Calculated properties

## La0.5Bi0.5InO3/Y0.5Bi0.5Sc0.5In0.5O3 on La0.5Bi0.5InO3(001)
a dielectric-dependent hybrid with spin–orbit coupling results
valence band offset (first layer relative to the second layer): 0.079 eV
calculated Eg(first layer): 3.988 eV
calculated Eg(second layer): 4.280 eV

## GeSe2 (R-3m)
Boltzmann equation in r2SCAN+rVV10 results
fraction of the phonon thermal conductivity carried by interband tunneling at 300 K (r2SCAN BTE): 3.45 %
r2SCAN BTE mode-averaged phonon linewidth normalized by frequency at 300 K: 2.42 %

## LiIrBi₂O₆ (R3)
r2SCAN results
a-axis lattice constant: 5.601 angstrom
unit-cell parameter c: 13.94 angstrom

## SrTaF7 (P21/m), La on Sr's site
HSE06 results
remark: further charges may be stable
(0/+) defect level above the top of the valence band: 7.11 eV
(0/+) defect level below the bottom of the conduction band: 0.73 eV

## (001) Hg₃ZrS₂Cl₆ surface (P2₁/c), outermost layer Hg, subsurface SCl
r2SCAN+rVV10 results
calculated energy gap at the surface: 2.17 eV

## RbCrP₂S₇ (C2)
r2SCAN results
magnetization M: 0.0 μB/atom

## SnNb₆S₈ (P3̄)
r2SCAN results
second-order elastic constant C15: 3.2 GPa

## (123̄2) CaBi₃O₆ surface (R3̄), outermost layer Bi, subsurface Bi and O
r2SCAN results
surface relaxation Δz of the outer Bi atoms (relative to the slab center, outward positive): -0.11 angstrom

## LaRh₂B₂C (I4/mmm)
r2SCAN results
Vzz at the La nucleus: 4.23 ×10²¹ V/m²
EFG asymmetry parameter η at the La site: 0.00
La quadrupolar coupling magnitude: 21.1 MHz
highest ν_NQR(La): 4.52 MHz
Vzz at the Rh nucleus: 12.2 ×10²¹ V/m²
EFG asymmetry parameter η at the Rh site: 0.00

## AuScTe₂ (P2₁/c)
r2SCAN+rVV10 results
band gap pressure coefficient: -117 meV/GPa
calculated band-gap deformation potential dE_g/d ln V: 2.68 eV
calculated volume deformation potential of the minimum direct band gap: 2.68 eV
K: 22.9 GPa

## LaPt₂SbAs (P4/nmm)
r2SCAN results
cell volume per atom: 21 Å^3/atom

## interstitial fluorine atom at the interface of AlAs grown on (001)-oriented GaAs, at a coverage of 1.56 × 10¹⁴ atoms cm⁻²
r2SCAN results
interstitial energy in the GaAs interior with respect to the main interface site: 0.80 eV
energy at an interstitial site in the interface with respect to the main interfacial site: 0.00 eV
interstitial energy in the AlAs interior with respect to the main interface site: 0.12 eV

## Ni₂PbGa₂ (P6₃/mmc)
r2SCAN+rVV10 results
calculated electronic band gap: 0.0 eV

## antifluorite K₂Te, Teᵢ defect
r2SCAN+rVV10 with HSE06 band edges results
remark: further charges may be stable
(0/2+) defect level above the top of the valence band: 0.45 eV
(0/2+) defect level below the bottom of the conduction band: 2.54 eV
(-/0) defect level above the top of the valence band: 1.87 eV
(-/0) defect level below the bottom of the conduction band: 1.12 eV
(2-/-) defect level above the top of the valence band: 2.24 eV
(2-/-) defect level below the bottom of the conduction band: 0.75 eV

## Sr₂Bi₂S₅ (P3̄m1)
r2SCAN+rVV10 results
modulus of elasticity in shear: 24.5 GPa
Young's modulus: 61.2 GPa
Poisson ratio (ν): 0.25
calculated density: 5.22 g/cm³
K: 37.9 GPa
universal anisotropy: 1.2

## KYMg₄Se₄S₂ (P3̄m1)
r2SCAN results
calculated density: 3.22 g/cm³
formation energy with respect to competing phases: 35 meV per atom
cohesive energy of the solid: 4.02 eV/atom